Q: What does r2SCAN+rVV10 give for LaHICl (P63mc, No. 186)?
A: The root-mean-square displacement of lanthanum along the c axis at 298 K is 0.130 Å, the r.m.s. amplitude of thermal vibration of La transverse to the c-axis at T = 298 K is 0.083 Å, the root-mean-square displacement of hydrogen along the c axis at 298 K is 0.193 Å, the r.m.s. amplitude of thermal vibration of H transverse to the c-axis at T = 298 K is 0.146 Å, the root-mean-square displacement of iodine along the c axis at 298 K is 0.123 Å and the r.m.s. amplitude of thermal vibration of I transverse to the c-axis at T = 298 K is 0.115 Å.

Task: estimate the r2SCAN+rVV10 with independent particles and HSE06's gap, at 589 nm result for CdAl12O19 (P63/mmc) (gap: HSE06, wavelength: 589, thickness: 500).
Answer: refractive index at 589 nm (for photon energies below the direct gap) 1.77 and birefringence at 589 nm (if below the direct band gap) 0.006

Q: What does r2SCAN+rVV10 give for Cs2Zr7CCl18 (R-3)?
A: The energy above the convex hull is 1 meV atom⁻¹, the cohesive energy (E_coh) is 4.85 eV/atom and the density is 3.76 g/cc.

Task: estimate the r2SCAN+rVV10 with HSE06 band edges result for R3m InSe(0001) on top of F-43m BN(110).
Answer: VBO (InSe − BN) 2.07 eV and CBO (InSe − BN) -2.60 eV

Q: What does RS-DDH give for ScSbO4 (Cmmm, No. 65) (+0.8% axial strain in the [010] direction)?
A: The theoretical E_g^dir is 3.881 eV.

Q: What does dielectric-dependent PBE0 give for the amorphous Sc0.6Y0.4O1.5/ML MoS2 interface (remark: a learned potential made the glass; this method failed its lab check)?
A: The theoretical E_g,ins is 5.811 eV.

Q: What does r2SCAN meta-GGA give for Ca6Si3O11(OH)2 (P-1)?
A: The bulk modulus K is 93 GPa.

Task: estimate the r2SCAN meta-GGA result for FeRh2Cu (Fm-3m, No. 225) (remark: metallic, and in good metals electrons carry most of the heat).
Answer: Pugh's ratio B/G 2.85, compressional wave velocity 5.47 km/s, shear wave velocity 2.67 km/s, average elastic wave velocity v_m 3.00 km/s, Debye temperature 380 K and lower limit of lattice thermal conductivity 1.1 W m⁻¹ K⁻¹

Task: estimate the r2SCAN+rVV10 result for Al2Te5 (C2/m, No. 12) (temp. 600 K).
Answer: cubic-to-harmonic force ratio in percent at classical thermal displacements 26, percent of heat-carrying phonon scattering due to four-phonon processes 19 and percent of lattice heat conduction due to interband phonon tunneling 6

Task: estimate the r2SCAN meta-GGA result for Ti3NiPt2GaAl2 (Amm2).
Answer: product of resistivity and electron mean free path along the least favourable axis 174 ×10⁻¹⁶ Ω m² and spin polarization P of the electric current 5 %

Q: What does r2SCAN meta-GGA give for the (100) facet of Sr4MgZn (P4/mmm, No. 123) (top layer Sr2Mg, then Sr2Zn)?
A: The work function is 2.86 eV.

Task: estimate the r2SCAN and r2SCAN+rVV10 result for GaAlSb2 (I-42d).
Answer: maximum polar LO phonon wavenumber 324 cm-1

Q: What does r2SCAN meta-GGA give for Na2HfReO6 (I4/m, No. 87)?
A: The 5d orbital population per Hf atom (occupied states) is 1.9, the occupied Hf 5d band center relative to the Fermi level is -5.48 eV, the 5d orbital population per Re atom (occupied states) is 4.0, the occupied Re 5d band center relative to the Fermi level is -6.49 eV, the 2p orbital population per O atom (occupied states) is 4.9 and the occupied O 2p band center relative to the Fermi level is -4.81 eV.

Task: estimate the r2SCAN meta-GGA result for Rh2Ir2Cu (P-3m1, No. 164).
Answer: distance between the nearest rhodium and copper atoms 2.62 Å and distance between the nearest rhodium and iridium atoms 2.69 Å

Q: What does r2SCAN+rVV10 give for TlSbH2Cl8 (P-1)?
A: The splitting of the top two valence bands is 0.02 eV.

Task: estimate the r2SCAN meta-GGA result for Ag2Bi (Fd-3m).
Answer: 4d orbital population per Ag atom (occupied states) 9.9, occupied Ag 4d band center relative to the Fermi level -4.75 eV, 6s orbital population per Bi atom (occupied states) 2.0, occupied Bi 6s band center relative to the Fermi level -10.91 eV, 6p orbital population per Bi atom (occupied states) 3.3 and occupied Bi 6p band center relative to the Fermi level -3.13 eV

Q: What does r2SCAN meta-GGA give for BaTi2O5 (C2, No. 5) (temp. 300 K)?
A: The lattice thermal conductivity κ_L of an individual 100 nm crystallite along the a axis is 2.0 W m⁻¹ K⁻¹, the grain-interior phonon thermal conductivity parallel to b at 100 nm grain size is 2.6 W m⁻¹ K⁻¹ and the lattice thermal conductivity κ_L of an individual 100 nm crystallite along the c axis is 1.9 W m⁻¹ K⁻¹.

Q: What does r2SCAN meta-GGA give for Ir4PdAuZn6 (I4/mmm, No. 139)?
A: The DOS within ~0.4 eV of E_F is 0.429 states/eV per atom and the maximum phonon frequency at Γ (simulation cell) is 236.2 cm-1.

Task: estimate the r2SCAN meta-GGA result for Hf4AlC2S (P-6m2, No. 187).
Answer: 3p orbital population per S atom (occupied states) 4.6 and occupied S 3p band center relative to the Fermi level -5.48 eV

Task: estimate the HSE06 hybrid DFT result for BiTe2Br4 (P-1).
Answer: theoretical band gap E_g 1.42 eV

Task: estimate the r2SCAN+rVV10 result for a gallium-for-magnesium substitution in Mg2AgInS4 (I-42m, No. 121) (1 out of 10) (remark: doubtful: the moment doesn't fit the electron count, so bands are partly filled on this k-mesh).
Answer: total spin magnetic moment of the cell 0.750 μ_B and largest on-site spin moment 0.163 μ_B

Task: estimate the a dielectric-dependent hybrid+SOC result for PbTiO3/NaTa0.25Sb0.75O3 on SrTiO3(001) (remark: this method failed a lab check: barrier for electrons).
Answer: CBO (NaTa0.25Sb0.75O3 − PbTiO3) 0.0343 eV

Q: What does HSE06 hybrid DFT give for a silicon-for-oxygen substitution in cubic Y2O3?
A: The PL band width W(300 K) for hole capture by the +3 state is 0.60 eV.

Task: estimate the GW (G₀W₀@r2SCAN) result for MgB7 (Imma, No. 74).
Answer: theoretical minimum direct band gap 2.58 eV, quasiparticle residue at the top of the valence band 0.79 and CBM quasiparticle weight Z 0.81

Task: estimate the r2SCAN+U result for Sr2Mn2O5 (Pbam).
Answer: Sr-projected mean phonon frequency 143 cm-1, Mn-projected mean phonon frequency 293 cm-1 and O-projected mean phonon frequency 388 cm-1

Task: estimate the r2SCAN+U result for Ca2W3O8 (Cm).
Answer: static dielectric constant ε_0 13.2

Q: What does HSE06 hybrid DFT give for an indium-for-cadmium substitution in CdSiAsP (I212121, No. 24)?
A: The donor level (+/0) above E_v is 1.82 eV and the donor level (+/0) below E_c is 0.03 eV.

Task: estimate the r2SCAN+rVV10 result for NaBaP (P-62m, No. 189) (temp. 600 K).
Answer: phonon frequency at which cumulative κ_lat reaches 50% of the total 43 cm-1 and phonon frequency at which cumulative κ_lat reaches 90% of the total 133 cm-1

Task: estimate the r2SCAN meta-GGA result for Cs2YbCl4 (I4/mmm, No. 139) (+1.5% biaxial (001) strain at constant perpendicular cell length).
Answer: lowest q = 0 optical phonon frequency ν_opt (minus sign if imaginary) 35.14 cm-1

Q: What does r2SCAN+rVV10 give for amorphous Ga30Si11Te59 (remark: a learned potential made the glass)?
A: The harmonic lattice specific heat C_V at 500 K is 0.246 kJ/(kg K) and the harmonic lattice specific heat C_V at 600 K is 0.248 kJ/(kg K).

Q: What does r2SCAN+U give for SrEuVO2Br2 (I4mm, No. 107)?
A: The heat of formation is -2.49 eV/atom.

Q: What does r2SCAN meta-GGA give for Ba7Nb(BO3)6 (R-3, No. 148) (temp. 300 K)?
A: The phonon frequency at which cumulative κ_lat reaches 50% of the total is 37 cm-1 and the phonon frequency at which cumulative κ_lat reaches 90% of the total is 156 cm-1.